| compound | symmetry | case | measured | method | remark | result |
|---|---|---|---|---|---|---|
| Nb6AlSnC2 | No. 225 | - | - | SOGGA | - | near-Fermi-level density of states (DOS, window half-width ≈ 0.2 eV) 1.438 states/eV per atom |
| W2MoGe3Si3 | I4mm | - | - | HSE12s | - | near-Fermi-level density of states (DOS, window half-width ≈ 0.2 eV) 0.064 states/eV per atom |
| Ga4Sb3N | No. 221 | - | - | r²SCAN | doubtful | near-Fermi-level density of states (DOS, window half-width ≈ 0.2 eV) 0.515 states/eV per atom |
| SrCaGa | No. 129 | - | - | AM05 | - | near-Fermi-level density of states (DOS, window half-width ≈ 0.2 eV) 1.113 states/eV per atom |
| Th2Ge | - | (101)-oriented film, about 12 Å thick | - | r²SCAN | - | near-Fermi-level density of states (DOS, window half-width ≈ 0.2 eV) 0.931 states/eV per atom |
| WSn4C5 | No. 156 | - | - | HSE | - | near-Fermi-level density of states (DOS, window half-width ≈ 0.2 eV) 0.124 states/eV per atom |
| Fe3Ni2 | P-3m1 | - | Fe0.6Ni0.4 (alloy, Fm-3m): ordered moment = 2.44 μB (polycrystal, for Fe, 298 K, disordered, neutron scattering) | mBEEF | - | near-Fermi-level density of states (DOS, window half-width ≈ 0.2 eV) 0.594 states/eV per atom; spin polarization ratio near the Fermi energy -52.11 %; maximum site-projected spin moment 3.031 Bohr magnetons |
| Au4Zn | No. 139 | - | - | r2SCAN+D4+SOC | - | near-Fermi-level density of states (DOS, window half-width ≈ 0.2 eV) 0.264 states/eV per atom |
| Ta2TiSi2C5 | No. 156 | - | - | HSE | - | near-Fermi-level density of states (DOS, window half-width ≈ 0.2 eV) 0.173 states/eV per atom |
| cubic Ni4N | - | -1.2% biaxial strain in the (001) plane | - | optB88-vdW+SOC | - | near-Fermi-level density of states (DOS, window half-width ≈ 0.2 eV) 1.563 states/eV per atom; maximum site-projected spin moment 0.596 Bohr magnetons; largest single-atom μ_orb (magnitude) 0.087 Bohr magnetons |
| EuPd3B | Pm-3m | - | - | GGA-PBEsol | - | near-Fermi-level density of states (DOS, window half-width ≈ 0.2 eV) 2.031 states/eV per atom; spin polarization ratio near the Fermi energy 62.33 %; maximum site-projected spin moment 6.446 Bohr magnetons |
| V5Ru2Fe | I4/mmm | +1% uniaxial strain along [001] | - | r²SCAN | - | near-Fermi-level density of states (DOS, window half-width ≈ 0.2 eV) 0.728 states/eV per atom; energy relative to the unstrained structure 1.397 meV/atom; uniaxial stress (tension positive) 3.759 GPa |
| ScGe | No. 63 | - | - | WC | - | near-Fermi-level density of states (DOS, window half-width ≈ 0.2 eV) 0.518 states/eV per atom; average Fermi velocity 4.374 10⁵ m/s |
| CaMg3La2 | No. 123 | on the lattice of SrMg3La2 | - | HSE | - | near-Fermi-level density of states (DOS, window half-width ≈ 0.2 eV) 0.693 states/eV per atom |
| Y2CuGa(110) surface | No. 123 | 4.9 Å film | - | GGA-PBEsol | - | near-Fermi-level density of states (DOS, window half-width ≈ 0.2 eV) 1.157 states/eV per atom |
| Sn2AsS | R-3m | - | - | DFT-LDA | - | near-Fermi-level density of states (DOS, window half-width ≈ 0.2 eV) 0.507 states/eV per atom; average Fermi velocity 6.947 10⁵ m/s |
| TaNbMo6 | Amm2 | - | - | r²SCAN | - | near-Fermi-level density of states (DOS, window half-width ≈ 0.2 eV) 0.482 states/eV per atom |
| BeCdGe2Bi4 | I-4 | - | - | DFT-LDA | - | near-Fermi-level density of states (DOS, window half-width ≈ 0.2 eV) 0.143 states/eV per atom |
| FeIr2Pt(100) surface | No. 119 | 5.7 Å film | - | HISS | - | near-Fermi-level density of states (DOS, window half-width ≈ 0.2 eV) 0.414 states/eV per atom; spin polarization ratio near the Fermi energy -53.97 %; maximum site-projected spin moment 3.703 Bohr magnetons |
| Mo3Rh | No. 225 | - | - | HISS | - | near-Fermi-level density of states (DOS, window half-width ≈ 0.2 eV) 1.469 states/eV per atom; average Fermi velocity 3.184 10⁵ m/s |
| Ba2ZnSi | No. 38 | - | - | vdW-DF2 | - | near-Fermi-level density of states (DOS, window half-width ≈ 0.2 eV) 0.744 states/eV per atom; average Fermi velocity 1.746 10⁵ m/s |
| ZrZnGa | No. 12 | - | - | BEEF-vdW | - | near-Fermi-level density of states (DOS, window half-width ≈ 0.2 eV) 0.358 states/eV per atom |
| Au2Ag3(010) surface | No. 71 | 8.2 Å film | - | r²SCAN | doubtful | near-Fermi-level density of states (DOS, window half-width ≈ 0.2 eV) 0.245 states/eV per atom |
| MnPt7 | I4/mmm | - | - | v2-sregTM | - | near-Fermi-level density of states (DOS, window half-width ≈ 0.2 eV) 1.008 states/eV per atom; spin polarization ratio near the Fermi energy 19.85 %; maximum site-projected spin moment 3.839 Bohr magnetons |